DFT results

r2SCAN+rVV10 run on face-centered cubic Al(100)/TiO₂(101) [I4₁/amd] stack finished: shortest distance across = 1.78 Å, interface dipole = -0.754 eV